Within r2SCAN, SrOs2Ga2B [P4/mmm, No. 123] is found to have a total spin moment per formula unit of 0.00 μB.

NbMn2Al5 [I4/mmm, No. 139] was studied in r2SCAN, where its total spin moment equals 4.78 μB per formula unit.